At the DFT-PBEsol level, the Ta-Be-Nb compound Ta₂BeNb₃ (space group R3̄m, #166) shows a mean atomic volume of 16.5 Å^3/atom.
According to DFT-r2SCAN, Ba6Y2PtRu3O18 (space group P3m1) has an E(VB) − E(VB−1) in the spin channel of the valence-band maximum of 0.03 eV.
According to r²SCAN+U, a neutral V vacancy in MgV2O4 (space group I41/a) (V-rich) has a defect formation energy of 3.98 eV.
At the DFT-PBEsol level, the palladium germanide Pd₅Ge (space group C2/m, #12) shows a mean atomic volume of 14.6 Å^3/atom.
At the DFT-r2SCAN level, the Pt-Cu compound Pt₅Cu (space group C2/m, #12) shows an absorption cross section per unit volume of a small sphere in water from 400 to 700 nm of 13 μm²/μm³ and an absorption cross section per unit volume of a small sphere in water from 700 to 1350 nm of 2.0 μm²/μm³.
At the DFT-r2SCAN level, SnIn₂Pt₂PdY₃ (space group Amm2, #38) shows a B_0 of 108 GPa.
According to DFT-r2SCAN, ordered Hf₀.₅Zr₁.₅N (space group P3̄m1, #164) has a G-modulus of 81.8 GPa, a Young's modulus E of 210 GPa, a Poisson's ratio σ of 0.28, a mass density of 8.24 g/cc, a bulk modulus of 163 GPa and a universal elastic anisotropy (A_U) of 2.3.
At the DFT-r2SCAN level, wurtzite ZnSe (space group P63mc) shows a G-modulus of 29.5 GPa, a Young's modulus E of 76.8 GPa, a Poisson's ratio σ of 0.30, a mass density of 5.26 g/cc, a bulk modulus of 64.8 GPa and a universal elastic anisotropy (A_U) of 0.23. When ZnSe (P63mc) is measured, the density is 5.26 g/cm³ (wurtzite, 300 K). When ZnSe (F-43m) is measured, the shear modulus is 29 GPa (polycrystal, 298 K), the Young's modulus is 66 GPa (single crystal) and the Poisson's ratio is 0.28 (polycrystal, CVD). When ZnSe (zincblende, F-43m) is measured, the bulk modulus is 62.4 GPa.
According to DFT-r2SCAN, the sodium lithium beryllium fluoride Na₃LiBe₂F₈ (space group P2₁/c, #14) has a mean Bader charge on sodium atoms of 0.91 e, a mean Bader charge on lithium atoms of 0.91 e, a mean Bader charge on beryllium atoms of 1.78 e and a mean Bader charge on fluorine atoms of -0.90 e.
According to DFT-r2SCAN, the iron boride Fe₂B₃ (space group P6₃/mmc, #194) has a relative change in magnetic moment per unit volumetric strain, (dM/M)/(dV/V) of 9.15 and a bulk modulus of 283 GPa.
At the r²SCAN+rVV10 level, the yttrium bismuth antimonide Y₆Bi₅Sb (space group C2/m, #12) shows a DOS at E_F with SOC of 0.15 per eV per atom.
According to MACE-MPA-0 (machine-learned potential), Ga₂InAlS₄Se₂ (space group P1, #1) (uniaxial strain ∥ [010]: +2.4%, transverse dimensions constant) has a lowest ω_opt(Γ) (< 0 if imaginary) of 34.58 cm⁻¹.
At the r²SCAN+rVV10 level, the cadmium indium chloride CdInCl₃ (space group Pnma, #62) shows a mean atoms-in-molecules (AIM) basin volume for Cd of 15.8 Å3, a mean atoms-in-molecules (AIM) basin volume for In of 28.0 Å3 and a mean atoms-in-molecules (AIM) basin volume for Cl of 28.3 Å3.
According to r²SCAN+rVV10, Sc₄GeTe₄ (space group C2/m, #12) has a mean Bader charge on scandium atoms of 1.64 e, a mean Bader charge on germanium atoms of -1.90 e and a mean Bader charge on tellurium atoms of -1.17 e.
According to r²SCAN with HSE06 band edges, kesterite-type SnZnCu₂S₄ has a p-type doping limit above the VBM of 0.22 eV and an E_C − E_F at the n-type dopability limit of 0.46 eV.
According to DFT (LDA), Cr23C6-type Fe23B6 (space group Fm-3m) has a mean density of states in a window of roughly ±0.4 eV centred on E_F of 1.322 states/eV per atom, a near-E_F spin polarization of 9.16 % and a max. atomic spin moment m_s of 2.244 μ_B.